| Formula | Space group | Theory | Remark | Net magnetic moment [μB per formula unit] |
|---|---|---|---|---|
| Rb4InHf3SbO12 | P3m1 | DFT (PBEsol) | - | 0.00 |
| Ti2FeCu3Ga2 | Pn-3m | r2SCAN meta-GGA | - | 0.00 |
| K3VO(CO3)(O2)2 | Cm | r2SCAN meta-GGA | - | 0.00 |
| TiCrN2 | P4/mmm | DFT (PBE) | other calculations of this phase find no net moment | 2.49 |
| YCoNi4Si3 | Cmcm | r2SCAN meta-GGA | - | 0.00 |
| WS2 | Pnnm | r2SCAN+rVV10 | - | 0.00 |
| Pt2B | P63/mmc | DFT (PBEsol) | - | 0.00 |
| PtGaTaTe5 | Cm | r2SCAN+rVV10 | - | 0.00 |
| MnCu2Ga | Fm-3m | HSEsol | - | 4.20 |
| C14 YMg2 | P63/mmc | r2SCAN meta-GGA | - | 0.00 |
| GdNiZnGa3 | Pmma | r2SCAN+rVV10 | - | 0.00 |
| RbKHf6Ti9C12O6 | P-31m | r2SCAN meta-GGA | - | 0.00 |